{"formula": "monoclinic hafnium dioxide", "case": "strontium–tantalum complex (SrHf–TaHf)", "xc": "PBE0", "(0/1−) level relative to the valence band maximum [eV]": 1.31, "(1−/2−) level relative to the valence band maximum [eV]": 5.39}
{"formula": "zinc blende indium(III) phosphide", "sg": "F-43m, no. 216", "case": "boron atom occupying a phosphorus lattice site (BP)", "xc": "DD-RSH-CAM", "remark": "further charges may be stable", "(1−/2−) level relative to the valence band maximum [eV]": 0.85, "(1−/2−) level's depth below the conduction band minimum [eV]": 0.60}
{"formula": "Ga2AlN3", "sg": "Imm2, no. 44", "case": "magnesium atom occupying a gallium lattice site (MgGa)", "xc": "r²SCAN with HSE06 band edges", "remark": "further charges may be stable", "(0/1−) level relative to the valence band maximum [eV]": 0.60, "(0/1−) level's depth below the conduction band minimum [eV]": 3.16}
{"formula": "BeSiAsP", "sg": "I212121", "case": "Li on Be's site", "xc": "r²SCAN with HSE06 band edges", "(0/1−) level relative to the valence band maximum [eV]": 0.07, "(0/1−) level's depth below the conduction band minimum [eV]": 1.46}
{"formula": "SrSbS2F", "sg": "P-1", "case": "F on S's site, site 2i at 0.22 0.96 0.19", "xc": "HSE06 hybrid DFT", "remark": "further charges may be stable", "(1+/1−) level relative to the valence band maximum [eV]": 1.89, "(1+/1−) level's depth below the conduction band minimum [eV]": 0.17}
{"formula": "FeSi4As4", "sg": "P1, no. 1", "case": "oxygen atom occupying an arsenic lattice site (OAs), 1a (0.76, 0.66, 0.57)", "xc": "r²SCAN with HSE06 band edges", "(1+/0) level relative to the valence band maximum [eV]": 1.30, "(1+/0) level's depth below the conduction band minimum [eV]": 0.45, "(0/1−) level relative to the valence band maximum [eV]": 1.34, "(0/1−) level's depth below the conduction band minimum [eV]": 0.40}
{"formula": "Al2CS", "sg": "P-4m2, no. 115", "case": "vacant carbon site (VC)", "xc": "DD-RSH-CAM", "(4+/2+) level relative to the valence band maximum [eV]": 0.38, "(4+/2+) level's depth below the conduction band minimum [eV]": 1.15}
{"formula": "Cu2HgSiTe3Se", "sg": "Cm, no. 8", "case": "lanthanum atom occupying a mercury lattice site (LaHg)", "xc": "r²SCAN+rVV10 with HSE06 band edges", "(1+/0) level relative to the valence band maximum [eV]": 0.70, "(1+/0) level's depth below the conduction band minimum [eV]": 0.01}
{"formula": "wurtzite aluminum nitride", "sg": "P63mc, no. 186", "case": "calcium–vacancy complex (CaAl–VAl)", "xc": "PBE0", "remark": "Ca_Al–v_Al(-4) may not be converged; Ca_Al–v_Al can rearrange into a lower defect", "(3−/4−) level relative to the valence band maximum [eV]": 3.57}
{"formula": "TlBiS2", "sg": "R-3m", "case": "F on S's site", "xc": "r²SCAN+rVV10 with HSE06 band edges", "(1+/0) level relative to the valence band maximum [eV]": 0.83, "(1+/0) level's depth below the conduction band minimum [eV]": 0.00}
{"formula": "Pb2ZrTiO6", "sg": "#160", "case": "Ce at the Pb position, 3a position with (x, y, z) = (0, 0, 0.5)", "xc": "r²SCAN with HSE06 band edges", "remark": "further charges may be stable", "(2+/1+) level relative to the valence band maximum [eV]": 1.62, "(2+/1+) level's depth below the conduction band minimum [eV]": 2.26}
{"formula": "Zr2Al2O7 glass", "case": "yttrium atom occupying a zirconium site (YZr), site average", "xc": "r2SCAN meta-GGA", "remark": "the same calculation in HSE06 failed its lab check; a learned potential made the glass", "(0/1−) level relative to the valence band maximum [eV]": 0.25}
{"formula": "ZrO2 glass", "case": "germanium atom occupying a zirconium site (GeZr), site average", "xc": "HSE06 hybrid DFT", "remark": "this method failed its lab check; a learned potential made the glass; the carrier often lies away from the defect", "(1+/0) level relative to the valence band maximum [eV]": 0.91, "(1+/0) level's depth below the conduction band minimum [eV]": 4.30}
{"formula": "SrLaMgTaO6", "sg": "Pc, no. 7", "case": "vacant lanthanum site (VLa)", "xc": "HSE06 hybrid DFT", "remark": "further charges may be stable", "(3+/2+) level relative to the valence band maximum [eV]": 0.53, "(3+/2+) level's depth below the conduction band minimum [eV]": 5.27, "(2+/1+) level relative to the valence band maximum [eV]": 0.80, "(2+/1+) level's depth below the conduction band minimum [eV]": 5.00, "(1+/3−) level relative to the valence band maximum [eV]": 1.30, "(1+/3−) level's depth below the conduction band minimum [eV]": 4.50}
{"formula": "K2ThSeS2", "sg": "C2/m", "case": "N on S's site", "xc": "DD-RSH-CAM", "(2+/1+) level relative to the valence band maximum [eV]": 1.33, "(2+/1+) level's depth below the conduction band minimum [eV]": 3.14, "(1+/1−) level relative to the valence band maximum [eV]": 1.97, "(1+/1−) level's depth below the conduction band minimum [eV]": 2.50}
{"formula": "β-gallia", "sg": "C2/m, no. 12", "case": "lithium–lithium complex (LiGa–LiGa)", "xc": "PBE0", "remark": "the host may rearrange around Li_Ga–Li_Ga(+1)", "(1+/0) level relative to the valence band maximum [eV]": 1.48}
{"formula": "β-germanium(IV) nitride", "sg": "P63/m, no. 176", "case": "germanium self-interstitial (Ge_{i})", "xc": "HSE06 hybrid DFT", "remark": "further charges may be stable", "(2+/1+) level relative to the valence band maximum [eV]": 2.26, "(2+/1+) level's depth below the conduction band minimum [eV]": 1.44, "(1+/0) level relative to the valence band maximum [eV]": 3.65, "(1+/0) level's depth below the conduction band minimum [eV]": 0.05}
{"formula": "BaCuScTe2Se", "sg": "Cmcm, no. 63", "case": "vacant selenium site (VSe)", "xc": "r²SCAN+rVV10 with HSE06 band edges", "remark": "further charges may be stable", "(2+/0) level relative to the valence band maximum [eV]": 0.51, "(2+/0) level's depth below the conduction band minimum [eV]": 0.51}
{"formula": "MgTa2O6", "sg": "Pbcn", "case": "interstitial Ta", "xc": "DD-RSH-CAM", "(3+/2+) level relative to the valence band maximum [eV]": 5.25, "(3+/2+) level's depth below the conduction band minimum [eV]": 1.88}
{"formula": "wurtzite boron nitride", "case": "oxygen atom occupying a nitrogen lattice site (ON)", "xc": "r²SCAN with HSE06 band edges", "(1+/1−) level relative to the valence band maximum [eV]": 5.29, "(1+/1−) level's depth below the conduction band minimum [eV]": 1.24}
{"formula": "corundum (aluminium oxide)", "case": "chlorine–vacancy complex (ClO–VO)", "xc": "r2SCAN meta-GGA", "remark": "the host may rearrange around Cl_O–v_O(-1)", "(0/1−) level relative to the valence band maximum [eV]": 6.39}
{"formula": "cubic scandium(III) oxide", "case": "scandium self-interstitial (Sc_{i})", "xc": "HSE06 hybrid DFT", "(0/1−) level relative to the valence band maximum [eV]": 5.61, "(0/1−) level's depth below the conduction band minimum [eV]": 0.11}
{"formula": "SrBe3O4", "sg": "P-62c", "case": "C on O's site, site 2d at 2/3 1/3 0.25", "xc": "HSE06 hybrid DFT", "remark": "further charges may be stable", "(4+/3+) level relative to the valence band maximum [eV]": 1.03, "(4+/3+) level's depth below the conduction band minimum [eV]": 4.69, "(3+/2+) level relative to the valence band maximum [eV]": 1.64, "(3+/2+) level's depth below the conduction band minimum [eV]": 4.08, "(2+/1+) level relative to the valence band maximum [eV]": 1.98, "(2+/1+) level's depth below the conduction band minimum [eV]": 3.75}
{"formula": "MgCd3Te4", "sg": "Amm2, no. 38", "case": "lithium atom occupying a cadmium lattice site (LiCd), Wyck. 4e, frac. coords [0.5, 0.25, 0.25]", "xc": "HSE06 hybrid DFT", "remark": "further charges may be stable", "(1+/1−) level relative to the valence band maximum [eV]": 0.10, "(1+/1−) level's depth below the conduction band minimum [eV]": 1.82}